{"compound": "tetragonal Cs4 N8 Nb3 Ta1", "space_group": "P-4, tetragonal", "method": "DFT (r2SCAN)", "hole effective mass mh* harmonically averaged over directions [mₑ]": 0.642, "median optical transition energy [eV]": 4.936}
{"compound": "tetragonal B1 Ca1 K1 N2", "space_group": "I-4m2, tetragonal", "method": "hybrid DFT (HSE06)", "remark": "doubtful", "hole effective mass mh* harmonically averaged over directions [mₑ]": 3.736}
{"compound": "A-type lanthana", "system": "under +4.5% shear between [1-100] and [0001]", "method": "DFT (r2SCAN)", "remark": "doubtful", "hole effective mass mh* harmonically averaged over directions [mₑ]": 1.610}
{"compound": "AgAlTe2", "space_group": "I-42d", "method": "DFT (r2SCAN)", "hole effective mass mh* harmonically averaged over directions [mₑ]": 0.323}
{"compound": "trigonal F6 Hf1 In1 Na1", "space_group": "P312, trigonal", "system": "under biaxial strain of +1% in the (10-10) plane", "method": "DFT (r2SCAN)", "remark": "doubtful", "hole effective mass mh* harmonically averaged over directions [mₑ]": 1.866}
{"compound": "monoclinic Bi2 Pb1 Se2 Te2", "space_group": "P2/m, monoclinic", "system": "-1.5% strain applied along the [100] axis", "method": "revTPSS", "hole effective mass mh* harmonically averaged over directions [mₑ]": 0.215}
{"compound": "tetragonal Na1 P1 Pt1 S4", "space_group": "I4/mcm, tetragonal", "method": "r2SCAN+D3(BJ)-ATM", "hole effective mass mh* harmonically averaged over directions [mₑ]": 1.356, "maximum zone-centre vibrational frequency of the computational cell [cm-1]": 578.2}
{"compound": "C5H4N2O3S2", "space_group": "P-1", "system": "at 2 GPa", "method": "rVV10", "remark": "doubtful: the cell isn't fully relaxed", "hole effective mass mh* harmonically averaged over directions [mₑ]": 1.631}
{"compound": "tetragonal magnesium indium selenide", "space_group": "P-42m, tetragonal", "method": "DFT-PBEsol", "hole effective mass mh* harmonically averaged over directions [mₑ]": 0.344}
{"compound": "rhombohedral Al1 P1 Se3", "space_group": "R3, rhombohedral", "method": "vdW-DF3-opt2", "hole effective mass mh* harmonically averaged over directions [mₑ]": 0.538}
{"compound": "Ba3La3YO9", "space_group": "R3", "method": "mBEEF", "hole effective mass mh* harmonically averaged over directions [mₑ]": 1.620}
{"compound": "orthorhombic K3 Li1 O2", "space_group": "Ibam, orthorhombic", "method": "DFT-PBEsol", "remark": "doubtful", "hole effective mass mh* harmonically averaged over directions [mₑ]": 3.997}